Calculated properties

We ran r2SCAN+U on Li4NiNbO6 (C2) and found that its distance to the next valence band of its spin is 0.69 eV.
We ran r2SCAN+U on Pd3Ni2O8 (C2/m, monoclinic) and found that its distance to the next valence band of its spin is 0.12 eV.
We ran r2SCAN+U on CuNi2AsO6 (R3) and found that its distance to the next valence band of its spin is 0.00 eV.
We ran r2SCAN+U on Ce2CsBr6 (P-31m, trigonal) and found that its distance to the next valence band of its spin is 0.98 eV.
We ran r2SCAN meta-GGA on BaSmCuO5B (P4bm, tetragonal) and found that its distance to the next valence band of its spin is 0.96 eV.
We ran r2SCAN+U+rVV10 on IrFe2Br8 (Cm, monoclinic) and found that its distance to the next valence band of its spin is 0.03 eV.
We ran r2SCAN meta-GGA on TiAlY3S7 (P63, hexagonal) and found that its distance to the next valence band of its spin is 0.00 eV.
When FeOF (Pnma) is calculated with r2SCAN+U, the distance to the next valence band of its spin is 0.00 eV.
When CoCaSrN2 (C2/m, monoclinic) is calculated with r2SCAN meta-GGA, the distance to the next valence band of its spin is 0.04 eV.
When BaInMoF6 (P-3) is calculated with r2SCAN+U, the distance to the next valence band of its spin is 0.21 eV.
When MnGeB2O6 (R-3, rhombohedral) is calculated with r2SCAN+U, the distance to the next valence band of its spin is 0.02 eV.
We ran r2SCAN meta-GGA on V2Cr3TlS8 (Cm, monoclinic) and found that its distance to the next valence band of its spin is 0.26 eV.
We ran r2SCAN+rVV10 on C12H24Cl2CuN4O18Sr2 (P-1, triclinic) and found that its distance to the next valence band of its spin is 0.97 eV and its distance to the valence top of the other spin is 0.28 eV.
We ran r2SCAN meta-GGA on RaMnS3 (P63/mmc) and found that its distance to the next valence band of its spin is 0.19 eV.
We ran r2SCAN+U on Co2K6O7 (P21/c, monoclinic) and found that its distance to the next valence band of its spin is 0.00 eV.
When Ni2KRb2F7 (I4/mmm, tetragonal) is calculated with r2SCAN+U, the distance to the next valence band of its spin is 0.00 eV.
We ran r2SCAN meta-GGA on PuLaSr2O6 (P21/c, monoclinic) and found that its distance to the next valence band of its spin is 0.00 eV.
When C10H22Cl2CuN2 (C2, monoclinic) is calculated with r2SCAN+rVV10, the distance to the next valence band of its spin is 0.92 eV.
We ran r2SCAN+rVV10 on KTlRuO4 (P-1) and found that its distance to the next valence band of its spin is 0.14 eV.
When SnRhLi4O6 (C2, monoclinic) is calculated with r2SCAN meta-GGA, the distance to the next valence band of its spin is 0.16 eV.
When TlFeVS3 (P21/m) is calculated with r2SCAN meta-GGA, the distance to the next valence band of its spin is 0.13 eV.
We ran r2SCAN meta-GGA on MnSrPF (P4/nmm, tetragonal) and found that its distance to the next valence band of its spin is 0.00 eV.
We ran r2SCAN meta-GGA on Ba2Cu(OH)6 (P21/c) and found that its distance to the next valence band of its spin is 0.52 eV.
We ran r2SCAN+U on CrK2Cl3F (Immm, orthorhombic) and found that its distance to the next valence band of its spin is 1.24 eV.